Simulation summary

At the DFT-PBEsol level, neutral gallium on the arsenic site (site 1 of 6) in In6GaPAs6 in R3m (relative to the pure elements, supercell of 42 atoms) shows an E_f of 1.78 eV. According to DFT-HSE06, a neutral Mn vacancy in Fr2MnCl4 in I4/mmm (28-atom cell, from the pure elements) has an E_f of 4.98 eV.